## Tl3NbSe4 in I-43m, No. 217
r²SCAN+rVV10 results
unit-cell volume: 485.3 Å³
number of atoms in the cell: 16
volume per atom: 30.33 Å³

## hexagonal close-packed Os
SCAN results
cell volume: 26.96 Å³
number of atoms in the cell: 2

## Cu2CdSnS4 in Fmm2, No. 42
DFT (PBEsol) results
remark: doubtful: it relaxed to a cell whose proportions differ from the given one's by over 8%
unit cell volume: 664.1 Å³
number of formula units Z: 4

## LiGeAsO5 in C2/m, No. 12
DFT (r2SCAN) results
unit-cell volume (32 atoms): 342.1 Å³

## UO3 in Pm-3m
LDA+U results
cell volume V: 69.56 Å³
number of atoms in the cell: 4
volume per atom: 17.39 Å³

## Sr2LuBiO6 in P21/c, No. 14
DFT (r2SCAN) results
cell volume V (Z = 2): 290.2 Å³
volume per atom: 14.51 Å³

## Nb12As3P in Fm-3
SG4 results
unit cell volume: 1037 Å³
number of formula units Z: 4

## In3S4 in P3m1, No. 156
DFT (PBEsol) results
unit cell volume: 476.3 Å³
number of atoms in the cell: 21
volume per atom: 22.68 Å³